beta-NaLiSO4 | r²SCAN | Pugh's ratio B/G: 1.75 | longitudinal wave speed cL: 5.54 km/s | shear wave velocity: 3.16 km/s | average sound velocity: 3.51 km/s | Debye temp.: 460 K | κ_min: 1.3 W/(m·K)
C8H2CdCl2O4 (P21/c) | r²SCAN+rVV10 | Pugh's ratio B/G: 1.95 | longitudinal wave speed cL: 3.20 km/s | shear wave velocity: 1.76 km/s | average sound velocity: 1.97 km/s | Debye temp.: 251 K | κ_min: 0.69 W/(m·K)
K2SrTa2O7 (I4/mmm, no. 139) | r²SCAN | Pugh's ratio B/G: 1.81 | longitudinal wave speed cL: 5.58 km/s | shear wave velocity: 3.15 km/s | average sound velocity: 3.50 km/s | Debye temp.: 429 K | κ_min: 1.1 W/(m·K)
Ca3AgAu2 (Cmmm) | r²SCAN (remark: metallic, and in good metals electrons carry most of the heat) | Pugh's ratio B/G: 2.57 | longitudinal wave speed cL: 3.25 km/s | shear wave velocity: 1.64 km/s | average sound velocity: 1.84 km/s | Debye temp.: 190 K | κ_min: 0.44 W/(m·K)